Formula & Symmetry & Functional & Phonon-limited resistivity at 77 K from the Ziman formula (r2SCAN, including any spin-orbit correction) [μΩ-cm] \\
\hline
orthorhombic Y₃HfN₄ & Cmmm & the Boltzmann equation for a metal (r²SCAN, scaled by Ziman's formula, with PBEsol's spin-orbit correction) & 1.05 \\
tetragonal Ta₅As₄ & I4/m & the Boltzmann equation for a metal (r²SCAN, scaled by Ziman's formula, with PBEsol's spin-orbit correction) & 10.05 \\